Simulation summary

| compound | symmetry | functional | result |
|---|---|---|---|
| C1 Ga1 Yb3 | Pm$\bar{3}$m | r2SCAN | cell volume (Z = 1) 111.5 Å³ |
| Ba3 O9 Ti1 Zr2 | P4/mmm | SevenNet-0 (machine-learned potential) | cell volume 220.4 Å³; number of formula units Z 1 |
| Al2 In4 P1 Sb5 | P3m1 | PET-OMAD-S (machine-learned potential) | cell volume (Z = 1) 372.4 Å³ |
| As1 Ga4 N1 P2 | Pm | r2SCANh | cell volume 145.4 Å³; number of formula units Z 1 |
| Al1 Au2 | P6$_3$/mmc | PBEsol | cell volume 97.68 Å³; number of atoms in the cell 6 |
| Li1 Ni1 O4 P1 | Pnma | vdW-DF-cx | cell volume 272.7 Å³; number of atoms in the cell 28 |
| Ba2 Sn3 Zn1 | Fmmm | r2SCAN | cell volume (48 atoms) 1611 Å³; volume per atom 33.56 Å³ |
| Hf1 Si4 Ta1 | C2/m | PBEsol | cell volume (Z = 4) 368.4 Å³; volume per atom 15.35 Å³ |
| I1 Si1 Y1 | P$\bar{3}$m1 | r2SCAN+rVV10 | cell volume (6 atoms) 164.6 Å³ |
| Co6 Ti1 W1 | Fm$\bar{3}$m | PBEsol | cell volume (Z = 4) 353.0 Å³ |
| Fe2CoNi | Fm-3m | r2SCAN | cell volume (16 atoms) 183.7 Å³ |
| Cu1 In4 Pt4 | P$\bar{6}$m2 | r2SCAN | cell volume (9 atoms) 171.0 Å³ |